| compound | space group | method | result |
|---|---|---|---|
| intermetallic CaPd$_{5}$In$_{2}$ | Immm, No. 71 | r2SCAN | cell volume V 303.5 Å³; number of formula units Z 2 |
| potassium sodium molybdenum oxide (KNaMoO$_{4}$) | P1, No. 1 | r2SCAN | cell volume V (14 atoms) 227.8 Å³ |
| CrO3 | Ama2 | LDA | cell volume V 202.0 Å³; number of atoms in the cell 16 |
| Sr$_{3}$CoSb$_{2}$O$_{9}$ | C2/m, No. 12 | r2SCAN+U+rVV10 | cell volume V 761.4 Å³; number of formula units Z 4 |